r2SCAN run on orthorhombic Mg6InGa2 [Immm] finished: minimum Ga–Ga interatomic distance = 2.50 Å, minimum Mg–Ga interatomic distance = 2.71 Å, minimum Mg–In interatomic distance = 3.04 Å
r2SCAN run on tetragonal Sc2MgAg [P4/mmm] finished: minimum Sc–Ag interatomic distance = 2.97 Å, minimum Sc–Mg interatomic distance = 3.09 Å
r2SCAN+rVV10 run on monoclinic C3H5CdCl3N2 [C2/c] finished: minimum N–H interatomic distance = 1.04 Å, minimum C–H interatomic distance = 1.08 Å, minimum H–Cl interatomic distance = 2.10 Å, minimum Cd–Cl interatomic distance = 2.54 Å
r2SCAN run on monoclinic Nd3Si2O8Cl [C2/c] finished: minimum Si–O interatomic distance = 1.61 Å, minimum Nd–O interatomic distance = 2.43 Å, minimum Nd–Cl interatomic distance = 2.86 Å
r2SCAN run on monoclinic Sc8As3Se4 [C2/m] finished: minimum Sc–As interatomic distance = 2.65 Å, minimum Sc–Se interatomic distance = 2.71 Å
r2SCAN run on hexagonal Hf3GeN2 [P6_3/mmc] finished: minimum Hf–N interatomic distance = 2.24 Å, minimum Hf–Ge interatomic distance = 2.81 Å
r2SCAN run on tetragonal Hf3TiZn12 [P4/mmm] finished: minimum Ti–Zn interatomic distance = 2.74 Å, minimum Zn–Zn interatomic distance = 2.74 Å, minimum Hf–Zn interatomic distance = 2.82 Å
r2SCAN run on orthorhombic ScHfNi2Al4 [Amm2] finished: minimum Ni–Al interatomic distance = 2.40 Å, minimum Hf–Ni interatomic distance = 2.61 Å, minimum Sc–Ni interatomic distance = 2.61 Å
r2SCAN+rVV10 run on monoclinic Ba3Sc2Bi4 [C2/m] finished: minimum Sc–Bi interatomic distance = 2.79 Å, minimum Ba–Bi interatomic distance = 3.47 Å
r2SCAN+rVV10 run on orthorhombic K2InTe2 [Cmc2_1] finished: minimum In–Te interatomic distance = 2.99 Å, minimum K–Te interatomic distance = 3.37 Å
r2SCAN run on hexagonal ScCo6As4 [P-6m2] finished: minimum Co–As interatomic distance = 2.27 Å, minimum Sc–As interatomic distance = 2.81 Å
r2SCAN run on cubic Sr2TiGeO6 [Fm-3m] finished: minimum Ge–O interatomic distance = 1.90 Å, minimum Ti–O interatomic distance = 1.96 Å, minimum Sr–O interatomic distance = 2.72 Å